Computed values

formula	space group	theory	remark	result
YZrIr4	F-43m, No. 216	r2SCAN	-	volume of the unit cell 415.2 Å³; number of atoms in the cell 24
AcCdSnH	P3m1, No. 156	r2SCAN+rVV10	-	unit cell volume 92.56 Å³; number of formula units Z 1; volume per atom 23.14 Å³
HfNbF6	Fm-3m, No. 225	r2SCAN	doubtful: a missing or small moment may come from starting with too little spin, or none	unit-cell volume 573.3 Å³; number of formula units Z 4; volume per atom 17.91 Å³
TaNbB2	Amm2	PBEsol	-	cell volume (8 atoms) 89.15 Å³; volume per atom 11.14 Å³
La2AgPaO6	P6_3/mmc, No. 194	r2SCAN	-	volume of the unit cell 327.4 Å³; number of atoms in the cell 20
Hg2SnSiP4	Fmm2, No. 42	PBEsol	-	volume of the unit cell 732.6 Å³; number of formula units Z 4; volume per atom 22.89 Å³
GaAlP2	R3m, No. 160	LDA	-	cell volume (hexagonal axes) 241.3 Å³; number of formula units Z 3
BaAlCuS3	Cmcm, No. 63	PBEsol	-	volume of the unit cell 471.5 Å³; number of formula units Z 4
ScPtPdZn	I-4m2	MACE-MPA-0 (machine-learned potential)	-	volume of the conventional unit cell 129.0 Å³; number of atoms in the cell 8
Mg2In3	R-3m, No. 166	HSE06	-	cell volume (hexagonal axes) 362.0 Å³; number of formula units Z 3; volume per atom 24.14 Å³
CS2	P42/mnm	r2SCAN+rVV10	-	unit cell volume 158.0 Å³; number of formula units Z 2
ScYAl2N4	P2/m, No. 10	TM	-	unit cell volume (8 atoms) 85.03 Å³